Simulation summary

* tetragonal CoAg2F6 [P4_2/mnm]: r2SCAN+U energy above hull 24 meV/atom, states at Fermi level 0.40 per eV per atom, unenhanced Sommerfeld coefficient 8.55 mJ/(mol K²), density 5.16 g/cm³